Simulation summary

[DFT-PBEsol] Zr3Nb2Al3 in P63/mcm: unit cell volume (Z = 2) = 300.3 Å³
[DFT-HSE06] GaBPAs in Pmm2: unit cell volume = 66.78 Å³, number of atoms in the cell = 4
[DFT-r2SCAN] Ru₇Ni in Fm3̄m: cell volume V (Z = 4) = 424.9 Å³
[PET-OMat-S (machine-learned potential)] LaSrZn₂Sn₂ in P3̄m1: cell volume = 166.8 Å³, number of atoms in the cell = 6, volume per atom = 27.80 Å³
[B3LYP] InGaO₃ II: volume of the conventional unit cell (10 atoms) = 117.9 Å³
[DFT-PBEsol] NaCsGeBr₆ in F4̄3m: conventional cell volume = 1272 Å³, number of formula units Z = 4
[DFT-r2SCAN] Rh2AsO6 in P42/mnm: volume of the unit cell (18 atoms) = 180.2 Å³
[PBEsol+D3] MgLi2SiS4 in I-42m: volume of the unit cell = 308.5 Å³, number of formula units Z = 2, volume per atom = 19.28 Å³
[DFT-PBEsol] CuAl in Pm3̄m: unit cell volume (2 atoms) = 25.69 Å³
[r2SCAN+rVV10] RbGdBeTe₃ in Cmcm: volume of the conventional unit cell = 799.0 Å³, number of atoms in the cell = 24
[DFT-r2SCAN] GaGe2Bi in I-42d: volume of the conventional unit cell (16 atoms) = 439.7 Å³
[DFT-r2SCAN] Hf₅Hg in P4/mmm: conventional cell volume (6 atoms) = 131.6 Å³
[DFT-HSE06] Sc₃AlN₄ in I4/mmm: unit cell volume = 171.1 Å³, number of formula units Z = 2
[DFT-r2SCAN] MgCo₂Ge in Fm3̄m: unit cell volume (Z = 4) = 194.9 Å³
[DFT-r2SCAN] B1 YTe: volume of the conventional unit cell = 234.3 Å³, number of formula units Z = 4
[r2SCAN+rVV10] Gd₃NCl₆ in Cm: cell volume V (Z = 2) = 441.4 Å³